formula; symmetry; theory; result
NaGe3P3; Pmc21; HSEsol; volume of the conventional unit cell (Z = 2) 310.8 Å³
Ba2AlTeO6; R-3m; r²SCAN; "cell volume (hexagonal axes) 853.2 Å³; number of formula units Z 6; volume per atom 14.22 Å³"
TiO2; Fd-3m; r2SCAN+rVV10; unit cell volume (48 atoms) 581.3 Å³
2H-CuAlO2; P6_3/mmc; r²SCAN; unit-cell volume (8 atoms) 79.20 Å³